{"formula": "Cu1 Ge1 P1 S1", "sg": "R3m", "case": "at 300 K", "xc": "r²SCAN", "lattice thermal conductivity (a) [W/(m K)]": 20, "lattice thermal conductivity (b) [W/(m K)]": 20, "lattice thermal conductivity (c) [W/(m K)]": 17}
{"formula": "As1 Ba1 Ga1 O1", "sg": "P63mc", "case": "at 600 K", "xc": "r²SCAN", "lattice thermal conductivity (a) [W/(m K)]": 3.5, "lattice thermal conductivity (b) [W/(m K)]": 3.5, "lattice thermal conductivity (c) [W/(m K)]": 1.8}
{"formula": "Ga1 Ir2 Sb1 Ta2", "sg": "I-42d", "case": "at 600 K", "xc": "r²SCAN", "lattice thermal conductivity (a) [W/(m K)]": 9.5, "lattice thermal conductivity (b) [W/(m K)]": 9.5, "lattice thermal conductivity (c) [W/(m K)]": 8.7}
{"formula": "I6 O18 Rb2 Zr1", "sg": "R-3", "case": "at 300 K", "xc": "r²SCAN", "lattice thermal conductivity [W/(m K)]": 1.1, "isotopically pure lattice thermal conductivity [W/(m K)]": 1.1, "lattice thermal conductivity in 100 nm grains [W/(m K)]": 0.97, "lattice thermal diffusivity [mm²/s]": 0.56, "isochoric heat capacity [MJ/(m³ K)]": 1.95, "heat capacity weighted anharmonic linewidth percent of frequency": 3.4}
{"formula": "Co1 Mg2 O8 V2", "sg": "Cmce", "case": "at 300 K", "xc": "r2SCAN+U", "lattice thermal conductivity [W/(m K)]": 7.9, "isotopically pure lattice thermal conductivity [W/(m K)]": 8.0, "lattice thermal conductivity in 100 nm grains [W/(m K)]": 5.1, "lattice thermal diffusivity [mm²/s]": 2.9, "isochoric heat capacity [MJ/(m³ K)]": 2.73, "heat capacity weighted anharmonic linewidth percent of frequency": 1.6}
{"formula": "Ba4Mn3ScO12", "sg": "R-3m", "case": "at 600 K", "xc": "r2SCAN+U", "lattice thermal conductivity (a) [W/(m K)]": 2.0, "lattice thermal conductivity (b) [W/(m K)]": 2.0, "lattice thermal conductivity (c) [W/(m K)]": 2.5}
{"formula": "magnesium hexafluorogermanate (MgGeF6)", "sg": "R-3", "case": "at 300 K", "xc": "r²SCAN", "lattice thermal conductivity [W/(m K)]": 8.0, "isotopically pure lattice thermal conductivity [W/(m K)]": 8.0, "lattice thermal conductivity in 100 nm grains [W/(m K)]": 6.0, "lattice thermal diffusivity [mm²/s]": 2.9, "isochoric heat capacity [MJ/(m³ K)]": 2.74, "heat capacity weighted anharmonic linewidth percent of frequency": 2.1}
{"formula": "barium cuprate (BaCuO2)", "sg": "Cmcm", "case": "at 600 K", "xc": "r²SCAN", "lattice thermal conductivity [W/(m K)]": 1.9, "isotopically pure lattice thermal conductivity [W/(m K)]": 1.9, "lattice thermal conductivity in 100 nm grains [W/(m K)]": 1.7, "lattice thermal diffusivity [mm²/s]": 0.76, "isochoric heat capacity [MJ/(m³ K)]": 2.46, "heat capacity weighted anharmonic linewidth percent of frequency": 6.9}
{"formula": "Al1 Mo1 O6 Sc2", "sg": "R3", "case": "at 600 K", "xc": "r2SCAN+U", "lattice thermal conductivity [W/(m K)]": 5.9, "isotopically pure lattice thermal conductivity [W/(m K)]": 5.9, "lattice thermal conductivity in 100 nm grains [W/(m K)]": 4.4, "lattice thermal diffusivity [mm²/s]": 1.7, "isochoric heat capacity [MJ/(m³ K)]": 3.51, "heat capacity weighted anharmonic linewidth percent of frequency": 2.9}
{"formula": "Mn1 Pd2", "sg": "Pnma", "case": "at 600 K", "xc": "r²SCAN", "remark": "metallic, and in good metals electrons carry most of the heat; the lattice part leaves out scattering by electrons, so may be too high", "lattice thermal conductivity [W/(m K)]": 2.2, "isotopically pure lattice thermal conductivity [W/(m K)]": 2.2, "lattice thermal conductivity in 100 nm grains [W/(m K)]": 2.0, "lattice thermal diffusivity [mm²/s]": 0.79, "isochoric heat capacity [MJ/(m³ K)]": 2.76, "heat capacity weighted anharmonic linewidth percent of frequency": 3.5}
{"formula": "manganese tetraborate (MnB4O7)", "sg": "Cmcm", "case": "at 300 K", "xc": "r2SCAN+U", "lattice thermal conductivity (a) [W/(m K)]": 23, "lattice thermal conductivity (b) [W/(m K)]": 25, "lattice thermal conductivity (c) [W/(m K)]": 25}
{"formula": "LaBiO2Se", "sg": "P21/m", "case": "at 300 K", "xc": "r²SCAN", "lattice thermal conductivity [W/(m K)]": 3.0, "isotopically pure lattice thermal conductivity [W/(m K)]": 3.0, "lattice thermal conductivity in 100 nm grains [W/(m K)]": 2.3, "lattice thermal diffusivity [mm²/s]": 1.7, "isochoric heat capacity [MJ/(m³ K)]": 1.75, "heat capacity weighted anharmonic linewidth percent of frequency": 3.2}